Simulation summary

formula & symmetry & theory & result \\
\hline
Tm-Pt compound TmPt$_{3}$ & Pm$\bar{3}$m, No. 221 & PBEsol & cell volume (4 atoms) 65.44 Å³ \\
NiTa & P4/nmm & OFR2 & unit cell volume 56.45 Å³; number of atoms in the cell 4 \\
t-hafnium oxide & - & vdW-DF-cx & unit cell volume (Z = 2) 66.24 Å³ \\
Fe2PtPd & Cmmm & HSE06 & unit cell volume 113.5 Å³; number of atoms in the cell 8 \\
La$_{3}$NiSb$_{5}$ (lanthanum nickel antimonide) & P6$_{3}$/mcm, No. 193 & r2SCAN & unit cell volume (18 atoms) 496.1 Å³ \\
InAl3P2As2 & P3m1 & PET-OMAD-S (machine-learned potential) & unit cell volume 182.7 Å³; number of atoms in the cell 8 \\
MnTe & P21/m & r2SCAN+rVV10 & cell volume V 331.7 Å³; number of formula units Z 6 \\
La$_{2}$RuAlO$_{6}$ (lanthanum ruthenium aluminum oxide) & P4/mmm, No. 123 & PET-OMat-S (machine-learned potential) & conventional cell volume (Z = 1) 118.3 Å³ \\
HgZn$_{3}$S$_{2}$Te$_{2}$ & P3m1, No. 156 & PBEsol & conventional cell volume (8 atoms) 199.4 Å³ \\
PdTa2Ge2 & C2/m & MACE-MPA-0 (machine-learned potential) & cell volume (Z = 4) 326.4 Å³ \\
GdBi$_{3}$O$_{6}$ (gadolinium bismuth oxide) & C2/c, No. 15 & r2SCAN+rVV10 & volume of the unit cell 690.8 Å³; number of formula units Z 4 \\
LiAg4Cl5 & P-1 & PBE & volume of the conventional unit cell 212.2 Å³; number of formula units Z 1 \\
SnBiSbTe4 & P21/m & rev-vdW-DF2 & unit cell volume 468.0 Å³; number of atoms in the cell 14 \\
Sn2CSi & P-4m2 & LDA & unit-cell volume 81.91 Å³; number of formula units Z 1 \\
MgSc$_{2}$O$_{4}$ (magnesium scandium oxide) & Pnma, No. 62 & r2SCAN & volume of the conventional unit cell (28 atoms) 306.3 Å³ \\
Na-Pd-Hg-Tl compound NaPd$_{3}$Hg$_{4}$Tl & P6/mmm, No. 191 & r2SCAN & unit cell volume 202.1 Å³; number of atoms in the cell 9; volume per atom 22.46 Å³ \\
rubidium metaphosphate & Pnma, No. 62 & HSE06 & volume of the unit cell 365.8 Å³; number of atoms in the cell 20; volume per atom 18.29 Å³ \\
U2Pt2In & P4/mbm & r2SCAN & volume of the unit cell (10 atoms) 226.2 Å³ \\
eta-Ti$_{3}$N$_{2}$ & - & MACE-MPA-0 (machine-learned potential) & unit cell volume (hexagonal axes, Z = 3) 168.7 Å³; volume per atom 11.25 Å³ \\
Hf$_{2}$WTiO$_{8}$ (hafnium tungsten titanium oxide) & Cmmm, No. 65 & PET-OMat-S (machine-learned potential) & cell volume 291.8 Å³; number of atoms in the cell 24 \\
SrPd3P2 & C2/m & r2SCAN & cell volume V (Z = 4) 418.3 Å³ \\
SnCd$_{2}$Se$_{3}$ (tin cadmium selenide) & I4/mmm, No. 139 & PBEsol & conventional cell volume 283.6 Å³; number of formula units Z 2 \\
SrTa$_{2}$S$_{5}$O & Cm, No. 8 & PBEsol & unit cell volume 388.1 Å³; number of atoms in the cell 18 \\
HgAu$_{2}$SnTeS$_{3}$ & Cm, No. 8 & r2SCAN+rVV10 & unit cell volume (16 atoms) 415.7 Å³; volume per atom 25.98 Å³ \\